amorphous Co-Ga-Zr (20 at.% Ga and 12 at.% Zr, balance Co) by r2SCAN (remark: a learned potential made the glass) -> density 8.34 g/cm³
bismuth iridate (100) grown on GeAsSe(001) by r2SCAN+rVV10 (remark: this method failed a lab check: work of separation) -> ideal work of separation 0.567 J/m^2
Pt$_{2}$Te (space group P6$_{3}$/mmc) by r2SCAN+rVV10 -> N(E) within ~0.2 eV of E$_{F}$ 0.447 states/eV per atom
WFe$_{2}$Zn (space group Fm-3m) by r2SCAN -> DOS at the Fermi level (SOC included) 0.29 per eV per atom, cohesive energy with SOC 4.44 eV per atom